First-principles data

r2SCAN predicts that BaSr2F6 (#139) has a mean Bader basin volume (Ba) of 23.5 Å³, a mean Bader basin volume (Sr) of 16.7 Å³ and a mean Bader basin volume (F) of 16.0 Å³.